Computed values

[r²SCAN+rVV10] Rb6Pd3Br4Cl8 [Amm2]: n(Rb 4p) per atom summed over filled states = 6.0, VBM-referenced center of mass of the occupied Rb 4p partial DOS = -9.39 eV, n(Pd 4d) per atom summed over filled states = 8.8, VBM-referenced center of mass of the occupied Pd 4d partial DOS = -1.54 eV, n(Br 4p) per atom summed over filled states = 5.5, VBM-referenced center of mass of the occupied Br 4p partial DOS = -1.75 eV
[DFT (r2SCAN)] KEr(SeO4)2 [P-3]: n(K 3p) per atom summed over filled states = 6.0, VBM-referenced center of mass of the occupied K 3p partial DOS = -10.72 eV, n(Er 5d) per atom summed over filled states = 1.2, VBM-referenced center of mass of the occupied Er 5d partial DOS = -3.26 eV, n(Se 4p) per atom summed over filled states = 1.4, VBM-referenced center of mass of the occupied Se 4p partial DOS = -5.15 eV
[r²SCAN+rVV10] Ba8RhP3Cl4 [R-3m]: n(Ba 5p) per atom summed over filled states = 6.0, VBM-referenced center of mass of the occupied Ba 5p partial DOS = -12.81 eV, n(Rh 4d) per atom summed over filled states = 9.1, VBM-referenced center of mass of the occupied Rh 4d partial DOS = -0.53 eV, n(P 3p) per atom summed over filled states = 5.0, VBM-referenced center of mass of the occupied P 3p partial DOS = -0.46 eV
[DFT (r2SCAN)] vanadium manganese boride V2MnB2 [Immm]: n(V 3d) per atom summed over filled states = 3.9, occupied V 3d band centre relative to EF = -2.31 eV, n(Mn 3d) per atom summed over filled states = 5.8, occupied Mn 3d band centre relative to EF = -2.67 eV, n(B 2p) per atom summed over filled states = 2.7, occupied B 2p band centre relative to EF = -4.20 eV